First-principles data

compound  symmetry  theory  result
Ag4NiPa  P2/m, monoclinic  DFT-r2SCAN  cell volume 1260 Å³; number of formula units Z 12
ZnMg2O3  P-3m1, trigonal  rigid-ion Morse (force field)  unit-cell volume 56.20 Å³; number of formula units Z 1
AuAgBa2As2  P-6m2, hexagonal  DFT-HSE06  cell volume (6 atoms) 166.3 Å³
AlIn2Sb2As  P3m1, trigonal  PET-OMat-S (machine-learned potential)  cell volume V 384.7 Å³; number of atoms in the cell 12; volume per atom 32.06 Å³
RhCo5S8  F-43m, cubic  DFT-r2SCAN  unit cell volume 845.6 Å³; number of formula units Z 4
Hf2IBr6  P-1  vdW-DF-cx  unit cell volume (18 atoms) 578.0 Å³
Be2CaTe3  Cc, monoclinic  DFT-HSE06  cell volume 636.5 Å³; number of atoms in the cell 24
Al4Se3S3  Cm  HSE06+D3(BJ)  unit cell volume (20 atoms) 404.7 Å³